compound	symmetry	theory	remark	top zone-centre optical mode [cm-1]
SnGe4Pb	P3m1	r²SCAN	without LO-TO splitting	253